{"compound": "monoclinic K2U2O7 (potassium diuranate)", "space_group": "P21/c, no. 14", "method": "r²SCAN", "average net Bader charge per K atom [e]": 0.88, "average net Bader charge per U atom [e]": 3.00, "average net Bader charge per O atom [e]": -1.11}
{"compound": "Ca3BiP", "space_group": "Pmmn", "method": "r²SCAN shifted to the HSE06 gap + SOC", "zero-frequency electronic refractive index": 3.06, "high-frequency dielectric constant": 9.35, "optical constant n at 589 nm": 3.65, "Δn (long-wavelength limit)": 0.189, "birefringence at a wavelength of 589 nm": 0.461, "E_onset (direct absorption, α = 1/μm) [eV]": 1.35}
{"compound": "Hf4CuSi", "space_group": "P4/mcc", "method": "r²SCAN", "volume-normalized absorption cross section of a small nanosphere in water (400–700 nm) [μm²/μm³]": 17, "volume-normalized absorption cross section of a small nanosphere in water (700–1350 nm) [μm²/μm³]": 5.7}
{"compound": "trigonal AlPSnS", "space_group": "P3m1, no. 156", "method": "HSE06+D3", "minimum optical phonon frequency ω_min at the Γ point (imaginary modes negative) [cm^-1]": 72.94}
{"compound": "tetragonal Pt6FeY", "space_group": "P4/mmm, no. 123", "method": "r²SCAN", "electronic density of states N(EF) with SO coupling [per eV per atom]": 0.64, "atomisation energy per atom including spin-orbit effects [eV per atom]": 5.57}
{"compound": "monoclinic Cu2Al6O17B4", "space_group": "Cm, no. 8", "method": "r²SCAN", "elastic stiffness constant C11 [GPa]": 207, "elastic stiffness constant C12 [GPa]": 60.7, "elastic stiffness constant C13 [GPa]": 123, "elastic stiffness constant C22 [GPa]": 292, "elastic stiffness constant C23 [GPa]": 64.7, "elastic stiffness constant C33 [GPa]": 212}
{"compound": "tetragonal Fe5SrBa4O15", "space_group": "P4/mmm, no. 123", "method": "r²SCAN+U", "Fermi-level DOS projected onto Ba 5d orbitals (per eV per Ba atom)": 0.004, "Fermi-level DOS projected onto Sr 4d orbitals (per eV per Sr atom)": 0.004, "Fermi-level DOS projected onto Fe 3d orbitals (per eV per Fe atom)": 0.098, "Fermi-level DOS projected onto O 2p orbitals (per eV per O atom)": 0.22}
{"compound": "niobium trisulphide-HP", "space_group": "P21/m, no. 11", "method": "r²SCAN+rVV10", "averaged Nb self-IFC [N/m]": 294, "averaged S self-IFC [N/m]": 164}
{"compound": "Ca10(AsO4)6(CO3)", "space_group": "P1", "method": "r²SCAN", "V/N [Å³ per atom]": 13.2}
{"compound": "spinel magnesium manganese(III) oxide", "space_group": "I41/amd, no. 141", "method": "GW (G₀W₀@r²SCAN)", "calculated energy gap [eV]": 2.79}
{"compound": "triclinic LiBrCl4", "space_group": "P-1, no. 2", "method": "r²SCAN + SOC", "spin-orbit-induced spin splitting in the valence band [meV]": 0.00, "valence-band spin-splitting constant [eV Å]": 0.00, "spin splitting of the conduction band [meV]": 0.00, "conduction-band spin-splitting coefficient α [eV Å]": 0.00}
{"compound": "hexagonal ScLiGe", "space_group": "P-62m, no. 189", "method": "r²SCAN", "product of resistivity and electron mean free path along the least favourable axis [×10⁻¹⁶ Ω m²]": 156}
{"compound": "LaMg7Cu5", "space_group": "Imm2", "method": "r²SCAN", "number of 5d electrons per lanthanum atom in filled states": 3.2, "occupied La 5d band center relative to the Fermi level [eV]": -1.57, "number of 4f electrons per lanthanum atom in filled states": 0.1, "occupied La 4f band center relative to the Fermi level [eV]": -1.51, "number of 3d electrons per copper atom in filled states": 9.8, "occupied Cu 3d band center relative to the Fermi level [eV]": -2.99}
{"compound": "hexagonal Al9Rh2Ba", "space_group": "P6/mmm, no. 191", "method": "r²SCAN", "ħω_p (intraband, unscreened) [eV]": 3.41, "unscreened plasma energy (minimum over polarisation directions) [eV]": 2.91, "position of the lowest plasmon resonance [eV]": 13.67, "fraction of incident sunlight absorbed by an opaque specimen [%]": 45, "visible transmittance T_vis at a film thickness of 10 nm [%]": 12, "width of the hyperbolic frequency range [eV]": 0.12}
{"compound": "monoclinic gallium sesquioxide", "system": "cerium on the gallium site (Ce_Ga), 4i position, fractional coordinates 0.34, 0, 0.19", "method": "DD-RSH-CAM", "remark": "further charges may be stable", "emission linewidth at 300 K for hole capture by the 0 charge state [eV]": 0.76}
{"compound": "triclinic C9H14N3O10S3Sm", "space_group": "P-1, no. 2", "method": "r²SCAN+rVV10", "elastic stiffness constant C44 [GPa]": 11.8, "elastic stiffness constant C55 [GPa]": 8.7, "elastic stiffness constant C66 [GPa]": 13.3, "elastic stiffness constant C14 [GPa]": 5.6, "elastic stiffness constant C15 [GPa]": -1.6, "elastic stiffness constant C16 [GPa]": 4.1}
{"compound": "ZrSiC2", "space_group": "Pmn21", "method": "PET-MAD-S 1.6 (machine-learned potential)", "remark": "without LO-TO splitting", "maximum zone-center phonon frequency (no LO-TO splitting) [cm^-1]": 883}
{"compound": "tetragonal GaMnPt2", "space_group": "P4/mmm, no. 123", "method": "r²SCAN", "shortest Pt–Ga bond length [Å]": 2.71, "shortest Pt–Mn bond length [Å]": 2.71}
{"compound": "triclinic C10H8CuN2O6V2", "space_group": "P-1, no. 2", "method": "r²SCAN+rVV10", "number of 3d electrons per vanadium atom in filled states": 3.0, "occupied V 3d band center relative to the valence band maximum [eV]": -3.91, "number of 2p electrons per carbon atom in filled states": 2.8, "occupied C 2p band center relative to the valence band maximum [eV]": -5.30, "number of 2p electrons per oxygen atom in filled states": 4.8, "occupied O 2p band center relative to the valence band maximum [eV]": -3.00}
{"compound": "orthorhombic AgPtIr2Mo4", "space_group": "Pmm2, no. 25", "system": "biaxially strained by +1.5% in the (001) plane", "method": "PBEsol", "near-Fermi-level density of states (DOS, window half-width ≈ 0.2 eV) [states/eV per atom]": 0.585, "energy difference ΔE with respect to the unstrained lattice [meV/atom]": 11.83, "average of the two in-plane principal stresses (tension taken as positive) [GPa]": 8.467}
{"compound": "zinc-blende ZnPo", "method": "r²SCAN + SOC", "remark": "The undoped crystal's own electrons and holes change the coefficient by 10 μV/K or more up to 10¹⁹ per cm³ at 300 K, up to 10¹⁹ at 600 K and up to 10²⁰ at 900 K, and the second set's often at heavier doping and lower temperature too. Those values, of which some even have their sign reversed, hang on the gap, and on giving electrons and holes the same relaxation time. r2SCAN can close a real gap. HSE06 gives these bands no gap", "Seebeck coefficient at zero doping and T = 300 K [μV/K]": -63, "Seebeck coefficient at zero doping and T = 600 K [μV/K]": -56, "Seebeck coefficient at zero doping and T = 900 K [μV/K]": -55}
{"compound": "tetragonal GaZrY2N", "space_group": "P4/mmm, no. 123", "method": "r²SCAN", "net magnetization [Bohr magnetons per atom]": 0.00}
{"compound": "hexagonal Ti2AlC (0001) deposited on tetragonal LaOCl (001)", "method": "r²SCAN+rVV10", "shortest interfacial contact distance [Å]": 2.45, "interface dipole Δ [eV]": 1.38}
{"compound": "ZnHfN2", "space_group": "I-42d", "method": "r²SCAN", "number of 3d electrons per zinc atom in filled states": 9.9, "occupied Zn 3d band center relative to the valence band maximum [eV]": -5.18, "number of 5d electrons per hafnium atom in filled states": 2.1, "occupied Hf 5d band center relative to the valence band maximum [eV]": -2.36, "number of 2p electrons per nitrogen atom in filled states": 4.4, "occupied N 2p band center relative to the valence band maximum [eV]": -1.94}
{"compound": "ErCuSb2", "space_group": "P4/nmm", "method": "r²SCAN", "a-axis plasma energy [eV]": 6.1, "plasma frequency ωp along c [eV]": 2.4}
{"compound": "tetragonal SrHCl (strontium hydride chloride)", "space_group": "P4/nmm, no. 129", "system": "holes", "method": "r²SCAN + SOC", "remark": "The holes are so heavy that they may hop rather than move in bands, which the calculation assumes", "S (900 K, doping 1e+18 cm⁻³) [μV/K]": 855, "S (900 K, doping 1e+19 cm⁻³) [μV/K]": 656, "S (900 K, doping 1e+20 cm⁻³) [μV/K]": 458, "S (900 K, doping 1e+21 cm⁻³) [μV/K]": 257}
{"compound": "ZnAl2TeSe3", "space_group": "P1", "method": "r²SCAN and r²SCAN+rVV10", "highest linear electro-optical (Pockels) coefficient [pm/V]": 3.23, "largest product of the cubed refractive index and the Pockels coefficient [pm/V]": 48.4, "max. EO figure of merit n³r/εr (εr parallel to the field) [pm/V]": 5.49}
{"compound": "orthorhombic SnNbTi2", "space_group": "Ama2, no. 40", "method": "AM05", "calculated energy gap [eV]": 0.00}
{"compound": "orthorhombic In2Pd2Y3", "space_group": "Cmmm, no. 65", "method": "r²SCAN", "incompressibility K [GPa]": 73.2}
{"compound": "orthorhombic Ru3WZr2Si3", "space_group": "Amm2, no. 38", "method": "SG4", "V/N [Å³ per atom]": 14.9}
{"compound": "orthorhombic Nb2InS4", "space_group": "Imm2, no. 44", "method": "r²SCAN", "current spin polarisation (positive for majority spin) [%]": 0.00, "smallest unscreened plasma frequency for any polarisation direction [eV]": 0.32, "maximum plasma frequency over all directions [eV]": 2.88, "ρλ product [10⁻¹⁶ Ω m²]": 34.9, "(ρλ)_min (best transport axis) [10⁻¹⁶ Ω m²]": 21.2, "square root of the Fermi-surface average of v_F² [10⁵ m/s]": 3.47}
{"compound": "monoclinic IrNi3V", "space_group": "Cm, no. 8", "method": "r²SCAN", "B0 [GPa]": 247}